DFT results

ScAu8Zn4 (space group I4/mmm) by DFT (r2SCAN) => single-crystal elastic constant C11 158 GPa, single-crystal elastic constant C12 101 GPa, single-crystal elastic constant C13 76.8 GPa, single-crystal elastic constant C33 124 GPa, single-crystal elastic constant C44 21.4 GPa, single-crystal elastic constant C66 30.6 GPa
intermetallic YPd₃Au₂ (space group Cmmm) by DFT (r2SCAN) => single-crystal elastic constant C11 188 GPa, single-crystal elastic constant C12 119 GPa, single-crystal elastic constant C13 122 GPa, single-crystal elastic constant C22 196 GPa, single-crystal elastic constant C23 117 GPa, single-crystal elastic constant C33 189 GPa
Cd4BeS5 (space group I-4) by DFT (r2SCAN) => single-crystal elastic constant C16 9.2 GPa
intermetallic TiCoNiCu (space group Pmmm) by DFT (r2SCAN) => single-crystal elastic constant C44 124 GPa, single-crystal elastic constant C55 129 GPa, single-crystal elastic constant C66 133 GPa
intermetallic NiZn₄ (space group I4/m) by DFT (r2SCAN) => single-crystal elastic constant C16 -19.0 GPa
Y₃SiSe₂ (space group Immm) by DFT (r2SCAN) => single-crystal elastic constant C11 138 GPa, single-crystal elastic constant C12 23.0 GPa, single-crystal elastic constant C13 62.2 GPa, single-crystal elastic constant C22 197 GPa, single-crystal elastic constant C23 24.9 GPa, single-crystal elastic constant C33 133 GPa
Zr32C31 (space group Pm-3m) by DFT (r2SCAN) => single-crystal elastic constant C11 463 GPa, single-crystal elastic constant C12 104 GPa, single-crystal elastic constant C44 162 GPa
strontium molybdenum fluoride SrMoF₅ (space group C2/c) by r2SCAN+U => single-crystal elastic constant C11 155 GPa, single-crystal elastic constant C12 16.5 GPa, single-crystal elastic constant C13 51.1 GPa, single-crystal elastic constant C22 118 GPa, single-crystal elastic constant C23 49.9 GPa, single-crystal elastic constant C33 100 GPa
copper silicide Cu₃Si (space group Pmmm) by DFT (r2SCAN) => single-crystal elastic constant C44 68.8 GPa, single-crystal elastic constant C55 14.3 GPa, single-crystal elastic constant C66 30.4 GPa
intermetallic SrIn₄Ga₃ (space group P4/mmm) by DFT (r2SCAN) => single-crystal elastic constant C11 53.0 GPa, single-crystal elastic constant C12 53.0 GPa, single-crystal elastic constant C13 33.2 GPa, single-crystal elastic constant C33 87.6 GPa, single-crystal elastic constant C44 29.1 GPa, single-crystal elastic constant C66 14.0 GPa
intermetallic TiTa₂Nb₂ (space group C2/m) by DFT (r2SCAN) => single-crystal elastic constant C11 225 GPa, single-crystal elastic constant C12 144 GPa, single-crystal elastic constant C13 150 GPa, single-crystal elastic constant C22 228 GPa, single-crystal elastic constant C23 138 GPa, single-crystal elastic constant C33 221 GPa
Ba2Pd(PO4)2 (space group C2/m) by DFT (r2SCAN) => single-crystal elastic constant C11 112 GPa, single-crystal elastic constant C12 51.9 GPa, single-crystal elastic constant C13 38.1 GPa, single-crystal elastic constant C22 156 GPa, single-crystal elastic constant C23 31.8 GPa, single-crystal elastic constant C33 99.6 GPa
strontium cobalt niobium oxide Sr₃Co₂NbO₉ (space group C2) by r2SCAN+U => single-crystal elastic constant C11 264 GPa, single-crystal elastic constant C12 80.0 GPa, single-crystal elastic constant C13 79.9 GPa, single-crystal elastic constant C22 257 GPa, single-crystal elastic constant C23 81.4 GPa, single-crystal elastic constant C33 276 GPa
NdMoO4Br (space group P-1) by DFT (r2SCAN) => single-crystal elastic constant C44 8.3 GPa, single-crystal elastic constant C55 26.4 GPa, single-crystal elastic constant C66 10.5 GPa, single-crystal elastic constant C14 4.6 GPa, single-crystal elastic constant C15 4.1 GPa, single-crystal elastic constant C16 -7.4 GPa
intermetallic Ba₂Sr₇ (space group P3̄1m) by DFT (r2SCAN) => single-crystal elastic constant C11 24.2 GPa, single-crystal elastic constant C12 6.5 GPa, single-crystal elastic constant C13 2.6 GPa, single-crystal elastic constant C33 24.1 GPa, single-crystal elastic constant C44 5.4 GPa, single-crystal elastic constant C15 4.7 GPa
CuPd2Te4 (space group C2/m) by DFT (r2SCAN) => single-crystal elastic constant C11 82.5 GPa, single-crystal elastic constant C12 62.5 GPa, single-crystal elastic constant C13 52.1 GPa, single-crystal elastic constant C22 121 GPa, single-crystal elastic constant C23 52.9 GPa, single-crystal elastic constant C33 120 GPa